Computed values

Hf-Pt-Zn compound Hf4PtZn (Cmmm) / BLYP / density of states within about 0.2 eV of the Fermi level 0.590 states/eV per atom
η2-AlCu (C2/m), +0.75% biaxial strain in the (001) plane / PBEsol / density of states within about 0.2 eV of the Fermi level 0.209 states/eV per atom / energy relative to the unstrained cell 0.992 meV/atom / mean in-plane stress, positive in tension 1.731 GPa
Sr-Cu-Pt-Sn compound SrCuPtSn2 (I-4m2), fixed SrCuPtGe2 cell / HSE06 / density of states within about 0.2 eV of the Fermi level 0.342 states/eV per atom
scandium titanium iron carbide ScTiFe2C (P4/mmm) / HSE06 (remark: doubtful: a missing or small moment may come from starting with too little spin, or none) / density of states within about 0.2 eV of the Fermi level 0.623 states/eV per atom
CdRhNiIn (F-43m) / r²SCAN / density of states within about 0.2 eV of the Fermi level 0.590 states/eV per atom / mean Fermi velocity 4.673 10⁵ m/s
Hf-Au-In compound HfAuIn (P4/nmm) / LDA / density of states within about 0.2 eV of the Fermi level 0.381 states/eV per atom
indium selenide In2Se3 (R-3m), fixed In2S3 cell / LDA (VWN) / density of states within about 0.2 eV of the Fermi level 0.163 states/eV per atom
Rh-Co-Pb compound Rh2CoPb (I4/mmm), under +4.5% shear between [001] and [100] / optB86b-vdW / density of states within about 0.2 eV of the Fermi level 1.084 states/eV per atom / mean Fermi velocity 2.563 10⁵ m/s / spin polarisation near the Fermi level -47.90 % / largest spin moment on one atom 1.655 μB
tantalum telluride TaTe2 (P-6m2), 2D sheet, 2-layer-thick film / OFR2 / density of states within about 0.2 eV of the Fermi level 0.899 states/eV per atom
Sr-Mg-Sn compound Sr2Mg6Sn3 (P-62m), (10-10) surface plane, 22.4 Å thick / vdW-DF2 / density of states within about 0.2 eV of the Fermi level 0.311 states/eV per atom
Pt-Ir-Ni compound PtIrNi (P3m1) / HSE06 / density of states within about 0.2 eV of the Fermi level 0.473 states/eV per atom / spin polarisation near the Fermi level -33.21 % / largest spin moment on one atom 1.401 μB
LaFe (Cmcm), on the lattice of LaPd / HISS / density of states within about 0.2 eV of the Fermi level 0.770 states/eV per atom / spin polarisation near the Fermi level -7.29 % / largest spin moment on one atom 3.253 μB